Computed values

In4 Sc4 Y5 in I4/m, no. 87 | DFT-r2SCAN | imaginary part of the dielectric constant due to interband transitions at 3 eV 8.7 | imaginary part of the dielectric constant due to interband transitions at 5 eV 5.9
Nd1 Pd2 Si1 in Pnma, no. 62 | DFT-r2SCAN | imaginary part of the dielectric constant due to interband transitions at 0.5 eV 46 | imaginary part of the dielectric constant due to interband transitions at 0.75 eV 36 | imaginary part of the dielectric constant due to interband transitions at 1 eV 32 | imaginary part of the dielectric constant due to interband transitions at 1.25 eV 26 | imaginary part of the dielectric constant due to interband transitions at 1.5 eV 27 | imaginary part of the dielectric constant due to interband transitions at 2 eV 20
Fe in Fd-3m | DFT-r2SCAN | imaginary part of the dielectric constant due to interband transitions at 0.5 eV 30 | imaginary part of the dielectric constant due to interband transitions at 0.75 eV 27 | imaginary part of the dielectric constant due to interband transitions at 1 eV 34 | imaginary part of the dielectric constant due to interband transitions at 1.25 eV 26 | imaginary part of the dielectric constant due to interband transitions at 1.5 eV 29 | imaginary part of the dielectric constant due to interband transitions at 2 eV 25
Co1 Ge1 Mn1 in P-62m, no. 189 | DFT-r2SCAN | imaginary part of the dielectric constant due to interband transitions at 3 eV 14 | imaginary part of the dielectric constant due to interband transitions at 5 eV 9.3
Mg2Pd2Au3 in C2/m | DFT-r2SCAN | imaginary part of the dielectric constant due to interband transitions at 0.5 eV 70 | imaginary part of the dielectric constant due to interband transitions at 0.75 eV 37 | imaginary part of the dielectric constant due to interband transitions at 1 eV 25 | imaginary part of the dielectric constant due to interband transitions at 1.25 eV 16 | imaginary part of the dielectric constant due to interband transitions at 1.5 eV 12 | imaginary part of the dielectric constant due to interband transitions at 2 eV 12
Au1 Rh2 Te4 in C2/m, no. 12 | DFT-r2SCAN | imaginary part of the dielectric constant due to interband transitions at 0.5 eV 28 | imaginary part of the dielectric constant due to interband transitions at 0.75 eV 30 | imaginary part of the dielectric constant due to interband transitions at 1 eV 30 | imaginary part of the dielectric constant due to interband transitions at 1.25 eV 27 | imaginary part of the dielectric constant due to interband transitions at 1.5 eV 23 | imaginary part of the dielectric constant due to interband transitions at 2 eV 24
Al4 Ba2 Si3 Zn1 in P-4m2, no. 115 | DFT-r2SCAN | imaginary part of the dielectric constant due to interband transitions at 0.5 eV 33 | imaginary part of the dielectric constant due to interband transitions at 0.75 eV 31 | imaginary part of the dielectric constant due to interband transitions at 1 eV 29 | imaginary part of the dielectric constant due to interband transitions at 1.25 eV 28 | imaginary part of the dielectric constant due to interband transitions at 1.5 eV 24 | imaginary part of the dielectric constant due to interband transitions at 2 eV 21
WNiRh in Imm2 | DFT-r2SCAN | imaginary part of the dielectric constant due to interband transitions at 3 eV 27 | imaginary part of the dielectric constant due to interband transitions at 5 eV 11
In1 N1 Y2 in R-3m, no. 166 | DFT-r2SCAN | imaginary part of the dielectric constant due to interband transitions at 3 eV 8.6 | imaginary part of the dielectric constant due to interband transitions at 5 eV 5.2
B1 Pt2 in P2_1/c, no. 14 | DFT-r2SCAN | imaginary part of the dielectric constant due to interband transitions at 3 eV 11 | imaginary part of the dielectric constant due to interband transitions at 5 eV 9.2
Ca1 Pt1 Y1 in C2/m, no. 12 | DFT-r2SCAN | imaginary part of the dielectric constant due to interband transitions at 0.5 eV 42 | imaginary part of the dielectric constant due to interband transitions at 0.75 eV 44 | imaginary part of the dielectric constant due to interband transitions at 1 eV 27 | imaginary part of the dielectric constant due to interband transitions at 1.25 eV 21 | imaginary part of the dielectric constant due to interband transitions at 1.5 eV 18 | imaginary part of the dielectric constant due to interband transitions at 2 eV 13
Au2 Pd2 Ta1 in C2/m, no. 12 | DFT-r2SCAN | imaginary part of the dielectric constant due to interband transitions at 3 eV 22 | imaginary part of the dielectric constant due to interband transitions at 5 eV 8.0